DFT results

When Nb4AuC3 in P63/mmc is calculated with r2SCAN (remark: metallic, and in good metals electrons carry most of the heat), the speed of sound (longitudinal) is 6.17 km s⁻¹, the v_t is 3.09 km s⁻¹, the mean sound speed is 3.46 km s⁻¹, the T_D is 437 K and the κ_L,min is 1.2 W/m·K.